First-principles data

| formula | theory | remark | total thermal conductivity κ_tot at T = 300 K [W/(m K)] | κ_e at 300 K [W/(m K)] | vibrational contribution to the thermal conductivity at 300 K [W/(m K)] |
|---|---|---|---|---|---|
| Zr0.5Al0.19Si0.31 metallic glass | r²SCAN | a learned potential made the glass; this method failed its lab check | 3.73 | 3.24 | 0.49 |